formula  space group  theory  remark  result
cubic K4CaU3S12  #229  r²SCAN+rVV10  -  atomic volume 27.4 Å3/atom
LaNiIn3  I4mm  r2SCAN  metallic, and in good metals electrons carry most of the heat  B/G 2.50; longitudinal sound velocity 3.84 km s⁻¹; transverse acoustic velocity 1.96 km s⁻¹; mean acoustic wave velocity 2.20 km s⁻¹; characteristic Debye temperature Θ 228 K; minimum lattice thermal conductivity 0.53 W/(m·K)